Calculated properties

ordered Sc0.5In0.5N [R3m] / vdW-DF-cx / lowest q = 0 optical phonon frequency ν_opt (minus sign if imaginary): 101.0 cm-1
WIr2Al [P4/mmm] / r2SCAN / lowest q = 0 optical phonon frequency ν_opt (minus sign if imaginary): 113.7 cm-1